Computed values

formula & symmetry & functional & remark & magnetic moment [μB/formula unit] \\
\hline
Cr2HfZrN4 & Cmmm & DFT-LDA & another spin order may be lower & 5.65 \\